Calculated properties

Crystal	Symmetry	Theory	Result
C16H15NO4	P-1	r²SCAN+rVV10	mean Bader basin volume (C) 9.4 Å³; mean Bader basin volume (H) 5.9 Å³; mean Bader basin volume (O) 15.5 Å³; mean Bader basin volume (N) 14.2 Å³
Na3Y3PtO8	R-3m	DFT (r2SCAN)	mean Bader basin volume (Na) 8.4 Å³; mean Bader basin volume (Y) 12.6 Å³; mean Bader basin volume (Pt) 13.5 Å³; mean Bader basin volume (O) 16.4 Å³
orthorhombic PtPd5La2	Pbam	DFT (r2SCAN)	mean Bader basin volume (La) 17.9 Å³; mean Bader basin volume (Pd) 18.4 Å³; mean Bader basin volume (Pt) 21.0 Å³
hexagonal Ni19Lu5B6	P6/mmm	DFT (r2SCAN)	mean Bader basin volume (Lu) 13.4 Å³; mean Bader basin volume (Ni) 12.3 Å³; mean Bader basin volume (B) 8.0 Å³